Computed values

monoclinic Ba2Pt2Au (C2/c, No. 15) by r2SCAN -> ρλ product along the least favorable axis 59.5 ×10⁻¹⁶ Ω m²
YSc2S4 (Cmcm) by r2SCAN -> Y-site V_zz 8.47 ×10²¹ V/m², asymmetry parameter η of the Y EFG tensor 0.82, Sc-site V_zz 0.40 ×10²¹ V/m², asymmetry parameter η of the Sc EFG tensor 0.48, absolute value of eQV_zz/h at the scandium nucleus 2.12 MHz, highest-frequency Sc NQR line 0.443 MHz
orthorhombic La2Ir2Cu (Immm, No. 71) by PBEsol+SOC -> ρ (I ∥ a) at room temperature 38 μΩ cm, 300 K resistivity in the b direction 85 μΩ cm, resistivity parallel to c at room temperature 42 μΩ cm
Y2Te3 (Fddd) by HSE06 -> computed direct gap E_g^dir 1.29 eV